## Zr3Pd4Sb2As2 (space group I-42m)
MACE-MPA-0 (machine-learned potential) results
volume of the conventional unit cell (Z = 2): 476.1 Å³

## Be3Al2C3 (space group P63/mmc)
DFT-r2SCAN results
volume of the conventional unit cell: 141.6 Å³
number of formula units Z: 2

## CuAg7S4 (space group Cm)
HSE06+D3(BJ) results
volume of the conventional unit cell (Z = 2): 431.2 Å³

## AuGaSe2 (space group R-3m)
DFT-PBEsol results
volume of the conventional unit cell (hexagonal axes, Z = 3): 280.0 Å³

## Na2ZnSnSSe3 (space group Cm)
MACE-MPA-0+D3(BJ) (machine-learned potential) results
volume of the conventional unit cell: 394.0 Å³
number of atoms in the cell: 16
volume per atom: 24.62 Å³

## YSeO (space group Cmce)
ωB97X results
volume of the conventional unit cell (24 atoms): 442.4 Å³

## MgMnP (space group P4/nmm)
DFT-PBEsol results
volume of the conventional unit cell: 84.37 Å³
number of formula units Z: 2
volume per atom: 14.06 Å³

## TaPtSi (space group Pnma)
PET-OMat-S (machine-learned potential) results
volume of the conventional unit cell (12 atoms): 183.6 Å³
volume per atom: 15.30 Å³